Simulation summary

Within r2SCAN, Mg₆In₂Ga (C2/m) is found to have a 400–700 nm absorption cross section per volume of a sphere in water in the small-particle limit of 5.2 μm²/μm³ and a 700–1350 nm absorption cross section per volume of a sphere in water in the small-particle limit of 1.4 μm²/μm³.
BaCaAsF (P4/nmm) was studied in r2SCAN+rVV10, where its Vzz(F) equals -1.35 ×10²¹ V/m² and its (Vxx − Vyy)/Vzz at the F site equals 0.00.
Within r2SCAN, ScZr₂NiAg₂Al₃ (Amm2) is found to have a Vzz(Sc) of -1.94 ×10²¹ V/m², a (Vxx − Vyy)/Vzz at the Sc site of 0.13, an absolute value of eQV_zz/h at the scandium nucleus of 10.3 MHz, a highest pure quadrupole resonance frequency of scandium of 2.20 MHz, a Vzz(Zr) of -4.28 ×10²¹ V/m² and a (Vxx − Vyy)/Vzz at the Zr site of 0.43.
Within DD-RSH-CAM, a Naᵢ center in Na₄AgF₅ (Immm) (remark: further charges may be stable) is found to have a (1+/0) thermodynamic transition level above the valence band edge of 5.94 eV and a (1+/0) thermodynamic transition level below the conduction band edge of 1.75 eV.
Within SevenNet-l3i5 (machine-learned potential), HfAuAl (P6₃/mmc) (fixed NbAuAl cell) is found to have a softest optical mode frequency at q = 0 (negative if unstable) of 14.30 cm⁻¹.
Within r2SCAN, KAg₂NbSe₄ (Ama2) is found to have a clamped-ion permittivity ε∞ computed with the r2SCAN functional of 5.32.
Within r2SCAN, PtCuGa₄ (P4/mmm) is found to have a Vzz(Cu) of 0.23 ×10²¹ V/m², a (Vxx − Vyy)/Vzz at the Cu site of 0.00, an absolute value of eQV_zz/h at the copper nucleus of 1.22 MHz, a highest pure quadrupole resonance frequency of copper of 0.610 MHz, a Vzz(Ga) of 1.69 ×10²¹ V/m² and a (Vxx − Vyy)/Vzz at the Ga site of 0.32.
Within r2SCAN, LaMgON (Pmc2₁) is found to have a spontaneous polarization Ps of 54.3 μC cm⁻², an upper-bound estimate of the polarization reversal barrier Eb of 67.3 meV atom⁻¹, a polar double-well depth (upper bound) of 67.3 meV atom⁻¹, an upper bound on the theoretical polarization switching field of 18.9 MV/cm and an E_nonpolar − E_polar of 67.3 meV atom⁻¹.
P-type carriers in Al(TeO₃)F (P2₁/c) was studied in HSE06+SOC, where its maximum power factor per unit relaxation time (PF/τ) at 900 K equals 36 ×10¹⁰ W/(m K² s).
B₇P₃As₂Sb₂ (R3m) was studied in r2SCAN (remark: doubtful: the gap is so narrow that the bands may be inverted), where its conduction-band effective mass equals 0.34 m₀.
Within r2SCAN, an YGa/3C-SiC (001) Schottky contact is found to have a specific interfacial energy of 1.41 J m⁻².
Within N12, ZnAgIn (P4/nmm) is found to have a density of states within about 0.2 eV of the Fermi energy of 0.251 states/eV per atom.
kieserite-type MgSeO4·H2O (C2/c) was studied in r2SCAN shifted to the HSE06 gap, where its photon energy at which the direct absorption coefficient reaches 1 μm⁻¹ equals 6.70 eV, its theoretical optical absorption onset relative to Eg equals 0.82 eV, its photon energy at which the direct absorption coefficient reaches 10 μm⁻¹ equals 7.08 eV, its direct-transition absorption coefficient α(589 nm) equals 0.00 per μm and its ideal solar cell efficiency for a 0.5 μm thick absorber with direct absorption only equals 0.0 %.
Within r2SCAN, Ti4Au5C3 (P-3m1) is found to have a magnetization M of 0.00 μ_B/atom.
a crystalline Ta₃TiN₄/Al₂O₃ stack, with 2 O/nm² at the interface was studied in r2SCAN with HSE06 band edges (remark: a learned potential made the glass; doubtful), where its ΦBp equals 2.392 eV.
Within r2SCAN+D3, melt-quenched amorphous GeSeS (atomic ratio Ge:Se:S = 18:24.6:57.4) (remark: a learned potential made the glass) is found to have a formation energy per atom of -0.104 eV atom⁻¹.
Within r2SCAN, Zr2ZnSb3 (P-4m2) is found to have a Vzz(Zr) of 2.06 ×10²¹ V/m², a (Vxx − Vyy)/Vzz at the Zr site of 0.00, an absolute value of eQV_zz/h at the zirconium nucleus of 8.76 MHz, a highest pure quadrupole resonance frequency of zirconium of 2.63 MHz, a Vzz(Zn) of -0.55 ×10²¹ V/m² and a (Vxx − Vyy)/Vzz at the Zn site of 0.00.
A neutral V(Pd) center (4-fold site) in YPd₃Al₂ (P6₃/mmc) (36-site supercell) was studied in r2SCAN, where its density of states within about 0.4 eV of the Fermi energy equals 0.436 states/eV per atom.
Li₈Sb₂Te (Immm) was studied in r2SCAN shifted to the HSE06 gap, where its refractive index for 589 nm light polarised parallel to the a-axis equals 2.99, its refractive index along the b axis at 589 nm equals 3.20 and its refractive index n in the crystallographic c direction at λ = 589 nm equals 3.05.
Within r2SCAN+rVV10, Ge₂TeS₂ (Cc) (at T = 300 K) is found to have a cubic anharmonicity of the forces at classical thermal amplitudes as a percentage of the harmonic term of 18, a percentage of the inverse lifetime of heat-carrying phonons due to four-phonon collisions of 22 and a wave-like tunneling share of κL in percent of 14.
Within PBEsol, ScTe₃ (Cmcm) is found to have a magnetization M of 0.00 μ_B/atom.
InSn₂Sb₃ (I4/mmm) was studied in r2SCAN+rVV10, where its occupation n_5s per Sb atom equals 1.6, its centre of gravity of the occupied Sb 5s states with respect to the Fermi energy equals -9.03 eV, its occupation n_5p per Sb atom equals 3.4 and its centre of gravity of the occupied Sb 5p states with respect to the Fermi energy equals -2.75 eV.
Bi₂SnTe₄ (R-3m) was studied in r2SCAN+rVV10, where its theoretical Eg^dir equals 0.71 eV and its theoretical band gap in the presence of spin-orbit coupling equals 0.00 eV.
Within r2SCAN+rVV10 with HSE06 band edges, Nb₂B₃ (010) (Cmcm)/AlGaN₂ (010) (Pmc2₁) [wurtzite (10-10)] (remark: this method failed a lab check: a barrier's change between two metals on one substrate) is found to have a ΦBn of 1.41 eV and a ΦBp of 2.98 eV.
Within HSE06, BaIrRhO₆ (P312) is found to have an atomic volume of 14.8 Å³/atom.
Within r2SCAN shifted to the HSE06 gap, Ag₄ZrS₄ (I-42m) is found to have a theoretical optical absorption onset relative to Eg of 0.63 eV, a photon energy at which the direct absorption coefficient reaches 10 μm⁻¹ of 3.58 eV, a direct-transition absorption coefficient α(589 nm) of 0.00 per μm and an ideal solar cell efficiency for a 0.5 μm thick absorber with direct absorption only of 4.5 %.
Within r2SCAN, TiMnSi₂ (Pbam) is found to have a single-crystal elastic constant C11 of 292 GPa, a single-crystal elastic constant C12 of 52.7 GPa, a single-crystal elastic constant C13 of 79.1 GPa, a single-crystal elastic constant C22 of 324 GPa, a single-crystal elastic constant C23 of 93.5 GPa and a single-crystal elastic constant C33 of 353 GPa.
Within r2SCAN, Zr2TaRh3 (Immm) is found to have a plasma frequency of 3.57 eV, an RMS Fermi velocity of 4.65 ×10⁵ m/s, a product of resistivity and mean free path of 18.7 ×10⁻¹⁶ Ω m², a smallest principal plasma frequency of 2.11 eV, a maximum Drude plasma frequency of 4.65 eV and a ρ0λ along the best axis of 11.3 ×10⁻¹⁶ Ω m².
Within PBEsol, Ta₂NbCN₂ (Pm) is found to have an atomic volume of 11.5 Å³/atom.
Ge₁₈AsN₂₃ (Pm) was studied in HSE06, where its atomic volume equals 12.5 Å³/atom.
(NH4)2C4O4 (P21/c) was studied in r2SCAN+SOC, where its valence-band spin splitting equals 0.00 meV, its valence-band spin-splitting strength αv equals 0.00 eV Å, its conduction-band spin splitting equals 0.00 meV and its spin-splitting coefficient αCB equals 0.00 eV Å.
Within r2SCAN+SOC, holes in BaAl2Se4 (Cccm) is found to have a thermopower S with 1e+18 carriers/cm³ at 300 K of 538 μV K⁻¹, a thermopower S with 1e+19 carriers/cm³ at 300 K of 345 μV K⁻¹, a thermopower S with 1e+20 carriers/cm³ at 300 K of 182 μV K⁻¹ and a thermopower S with 1e+21 carriers/cm³ at 300 K of 64 μV K⁻¹.